DFT results

Fe2Ni (Cmcm) / r2SCAN / net spin moment 2.19 Bohr magnetons per atom
La6IrAu2 (P21/c) / r2SCAN / net spin moment 0.05 Bohr magnetons per atom
Ti3Mg2 (R-3m), under biaxial strain of -2.4% in the (0001) plane / WC / net spin moment 0.37 Bohr magnetons per atom
Ti3FeCo4 (P4/mmm) / r2SCAN / net spin moment 0.93 Bohr magnetons per atom